DFT results

- Ba₂In₂Sr in C2/m, monoclinic: DFT-r2SCAN energy above hull (E_hull) 21 meV atom⁻¹, cohesive energy per atom 2.60 eV per atom, density of states at the Fermi level 0.61 per eV per atom, band value of the electronic specific heat coefficient 7.20 mJ/(mol K²), ρ 4.91 g cm⁻³
- NbRh4In3 in I4/mmm: DFT-r2SCAN energy above hull (E_hull) 0.0 meV atom⁻¹, cohesive energy per atom 4.96 eV per atom, density of states at the Fermi level 0.21 per eV per atom, band value of the electronic specific heat coefficient 3.92 mJ/(mol K²), ρ 10.79 g cm⁻³